Q: What does PET-OMat-S (machine-learned potential) give for Ta₂Pt (P4/nmm, #129)?
A: The unit cell volume is 104.6 Å³ and the number of atoms in the cell is 6.

Task: estimate the PET-OMat-S (machine-learned potential) result for calcium iodide (CaI₂) (Pnnm, #58).
Answer: unit cell volume 257.2 Å³, number of formula units Z 2 and volume per atom 42.87 Å³

Task: estimate the r2SCAN result for CaTl₃ (Pm3̄m, #221).
Answer: unit cell volume 112.3 Å³ and number of formula units Z 1

Task: estimate the r2SCAN result for Nb₃Ir (Pm3̄n, #223).
Answer: unit cell volume (8 atoms) 136.4 Å³

Task: estimate the r2SCAN result for SrMn₂PtTe₆ (C2/m, #12).
Answer: unit cell volume 602.4 Å³ and number of atoms in the cell 20

Task: estimate the r2SCAN result for Ti3InN (Pm-3m).
Answer: unit cell volume (5 atoms) 73.45 Å³

Q: What does PBE+D3(BJ) give for SnSSe (Cm, #8)?
A: The unit cell volume (18 atoms) is 432.3 Å³.

Q: What does SevenNet-0 (machine-learned potential) give for K2IrCl2Br4 (C2/m)?
A: The unit cell volume (18 atoms) is 571.2 Å³ and the volume per atom is 31.73 Å³.

Task: estimate the BEEF-vdW result for thallium tetrafluoroaluminate (TlAlF₄) (P4/mmm, #123).
Answer: unit cell volume 91.31 Å³ and number of atoms in the cell 6

Task: estimate the PBEsol result for yttrium orthoaluminate (YAlO₃) (Imma, #74).
Answer: unit cell volume 201.5 Å³ and number of atoms in the cell 20

Task: estimate the r2SCAN+U result for GaCrCl₂F (P4/mmm, #123).
Answer: unit cell volume 102.2 Å³, number of formula units Z 1 and volume per atom 20.45 Å³

Task: estimate the BEEF-vdW result for InB₃NP₃ (Pm, #6).
Answer: unit cell volume (Z = 1) 109.6 Å³

Q: What does r2SCAN give for Ti₂B₂N (R3̄m, #166)?
A: The unit cell volume (hexagonal axes) is 267.0 Å³, the number of formula units Z is 6 and the volume per atom is 8.900 Å³.

Task: estimate the r2SCAN result for strontium disulfide (SrS₂) (I4/mcm, #140).
Answer: unit cell volume (Z = 4) 288.5 Å³ and volume per atom 24.04 Å³

Q: What does PBE give for PdSn₄ (Ccce, #68)?
A: The unit cell volume is 498.3 Å³, the number of formula units Z is 4 and the volume per atom is 24.91 Å³.

Task: estimate the PBEsol result for ilmenite cadmium metastannate.
Answer: unit cell volume (hexagonal axes) 389.3 Å³, number of formula units Z 6 and volume per atom 12.98 Å³

Task: estimate the PET-OMat-S (machine-learned potential) result for CoPt4Cu3 (I4/mmm).
Answer: unit cell volume (16 atoms) 220.0 Å³

Task: estimate the PBEsol+D3(BJ) result for NaCl-type mercuric selenide.
Answer: unit cell volume 176.0 Å³ and number of formula units Z 4

Q: What does PBE give for AlPt (R3̄m, #166)?
A: The unit cell volume (hexagonal axes, Z = 3) is 90.80 Å³.

Q: What does PBEsol give for NaAg₂BN₂ (I4/mmm, #139)?
A: The unit cell volume (12 atoms) is 167.9 Å³.

Q: What does PBE give for Er₂Cr₃Cu (Cmmm, #65)?
A: The unit cell volume (24 atoms) is 460.3 Å³.

Q: What does r2SCAN give for Fe2Pt5Zn (I4/mmm)?
A: The unit cell volume is 230.1 Å³ and the number of formula units Z is 2.

Task: estimate the r2SCAN result for TaMoS₃ (P6₃22, #182).
Answer: unit cell volume (20 atoms) 346.6 Å³

Task: estimate the LDA result for silver(I) telluride (Ag₂Te) (Cmcm, #63) (remark: doubtful: it relaxed to a cell whose proportions differ from the given one's by over 8%).
Answer: unit cell volume 282.9 Å³, number of atoms in the cell 12 and volume per atom 23.58 Å³

Task: estimate the r2SCAN result for Ag₂GeS₃ (Cmc2₁, #36).
Answer: unit cell volume 536.9 Å³ and number of atoms in the cell 24

Q: What does MACE-MPA-0 (machine-learned potential) give for Ta₂W (I4/mmm, #139)?
A: The unit cell volume is 104.7 Å³ and the number of atoms in the cell is 6.

Q: What does r2SCAN+rVV10 give for Zn₃Se₂S (Imm2, #44)?
A: The unit cell volume is 256.2 Å³ and the number of atoms in the cell is 12.

Task: estimate the r2SCAN result for Co₇Ni₈Ga (Pmm2, #25).
Answer: unit cell volume (16 atoms) 172.2 Å³

Q: What does r2SCAN give for CaIrCoSi₂ (I4̄m2, #119)?
A: The unit cell volume is 158.1 Å³ and the number of formula units Z is 2.

Q: What does PET-OMat-S (machine-learned potential) give for Ti₂HgSn (Pmmm, #47)?
A: The unit cell volume is 76.21 Å³ and the number of atoms in the cell is 4.

Task: estimate the PET-OMat-S (machine-learned potential) result for L12 ScPd₃.
Answer: unit cell volume (4 atoms) 64.33 Å³ and volume per atom 16.08 Å³

Q: What does r2SCAN give for BaRh₂Si₂ (I4/mmm, #139)?
A: The unit cell volume is 206.2 Å³ and the number of atoms in the cell is 10.